## orthorhombic lead technetium oxide (Pb3TcO6) in Cmc21
r2SCAN+rVV10 results
critical temperature for antiferromagnetic order: 6.1 K
molecular-field ordering temperature: 10 K
Weiss temperature: -8.3 K
spin-wave bandwidth: 9.5 meV
maximum spin wave speed c_max: 4.5 km s⁻¹

## CeAm2O6 in P-3m1
DFT-r2SCAN results
unscreened free-carrier plasma energy ħω_p: 1.91 eV
minimum unscreened ħω_p over polarizations: 0.47 eV
first (lowest) plasmon energy: 15.25 eV
percentage of solar radiation absorbed by an opaque slab: 76 %
visible transmittance T_vis at a film thickness of 10 nm: 83 %
spectral width of the indefinite-permittivity range: 0.00 eV

## RbLi6NbO6 in R-3m
DFT-r2SCAN results
principal EFG component V_zz at the Rb site: -4.27 ×10²¹ V/m²
asymmetry parameter of the electric field gradient at Rb: 0.00
Rb quadrupolar coupling constant C_Q (absolute value): 13.8 MHz
highest nuclear quadrupole resonance frequency of rubidium: 6.89 MHz
principal EFG component V_zz at the Li site: 0.24 ×10²¹ V/m²
asymmetry parameter of the electric field gradient at Li: 0.31

## hexagonal zirconium lead carbide (Zr2PbC) in P63/mmc
WC results
density of states within about 0.2 eV of the Fermi energy: 0.429 states/eV per atom

## rhombohedral Ag-Al compound AgAl4 in R-3m, uniaxial [11-20] strain of -1%
DFT-HSE06 results
lowest optical phonon frequency at Γ (imaginary shown as negative): 71.80 cm⁻¹

## hexagonal Ca-Pt-Cu compound CaPtCu4 in P-6m2
DFT-r2SCAN results
elastic shear modulus: 49.2 GPa
Young modulus: 130 GPa
Poisson's ratio: 0.32
mass density: 8.82 g/cm3
bulk modulus: 119 GPa
elastic anisotropy index Aᵁ: 0.12

## rhombohedral magnesium mercury zinc selenide (MgHg2Zn2Se5) in R3m
r2SCAN+rVV10 results
average volume per atom: 26 A^3/atom

## tetragonal thallium plutonium oxide (TlPu2O2) in I4/mmm
DFT-r2SCAN results
absolute value of the spin moment μ_S at the Pu site (SOC included): 4.05 μB

## tetragonal Ag2CdGeS4 in I-4, ε_biax = +2.25% in the (001) plane, all other strains zero
DFT-PBEsol results
ΔE vs. the undeformed cell: 9.192 meV atom⁻¹
mean biaxial stress (tension positive): 2.780 GPa

## tetragonal Sc-Ru-Ir compound Sc3Ru2Ir in P4/mmm, neutral Ru monovacancy, simulation box of 24 atoms
TM results
density of states within about 0.4 eV of the Fermi energy: 0.590 states/eV per atom

## orthorhombic VB (vanadium monoboride) in Pnma, neutral B monovacancy, 32-site supercell, μ_V at the V-rich limit
DFT-r2SCAN results
E_f: 1.5 eV

## La6PtAu5 in Immm
DFT-r2SCAN results
occupation n_5d per Au atom: 9.6
gold 5d band centre (filled states only, Fermi level at zero): -4.85 eV

## triclinic CuAgAl2C2O2Cl8 in P1, uniaxial [010] strain of -1.5%
vdW-DF3-opt2 results
calculated energy gap: 3.6 eV

## tetragonal SrAl2S4 (strontium thioaluminate) in I422
optB88-vdW results
formation enthalpy: -1.7 eV atom⁻¹

## K2Li3I5 in C2/m
r2SCAN+rVV10 results
energy separation between the two highest valence bands: 0.07 eV

## tetragonal Cs2RuO2Cl4 in I4/mmm
r2SCAN+rVV10 results
remark: doubtful
average electron effective mass: 8.45 m₀

## ScIn3S6 in P21/m
DFT-r2SCAN results
average Bader charge of Sc: 1.87 e
average Bader charge of In: 1.45 e
average Bader charge of S: -1.03 e

## hexagonal W-Ru compound WRu3 in P63/mmc
PBEsol + spin-orbit coupling results
Δ_SC: 0.91 meV
superconducting gap spread: 44 %
superconducting London penetration depth: 47 nm
SC coherence length (ξ): 51 nm
phonon-enhanced Sommerfeld coefficient: 18 mJ/(K² mol of formula units)
spin-summed density of states at the Fermi energy: 1.10 per eV per atom

## GaTe in R-3m
r2SCAN+rVV10 and r2SCAN results
mean LO phonon frequency ω_LO: 25 meV

## rhombohedral Sc-Cu-Au-Al compound Sc4Cu2AuAl in R-3m
DFT-r2SCAN results
ratio of absorption cross-section to particle volume for a small sphere suspended in water at wavelengths of 400 to 700 nm: 21 μm²/μm³
ratio of absorption cross-section to particle volume for a small sphere suspended in water at wavelengths of 700 to 1350 nm: 8.7 μm²/μm³

## tetragonal MgZnSiAl2 in I4mm, using the MgZnGaAl2 cell parameters
r2SCAN+SOC results
density of states within about 0.2 eV of the Fermi energy: 0.382 states/eV per atom

## tetragonal Na2RuO2Cl4 in I4/mmm
DFT-r2SCAN results
remark: doubtful
average electron effective mass: 2.67 m₀

## tetragonal Ba-Ag-Sn compound BaAg2Sn2 in I4/mmm
WC results
formation enthalpy: -0.5 eV atom⁻¹

## monoclinic Bi2GeO5 in Cm
DFT-r2SCAN results
elastic constant C44: 8.9 GPa
elastic constant C55: 25.1 GPa
elastic constant C66: 42.3 GPa
elastic constant C15: -21.8 GPa
elastic constant C25: -2.4 GPa
elastic constant C35: -20.6 GPa